DFT results

CuAuBi3 (#11) by HSE06 -> cell volume V (10 atoms) 256.2 Å³
Rb2CoO4 (Pnma) by r2SCAN+U -> cell volume (Z = 4) 507.4 Å³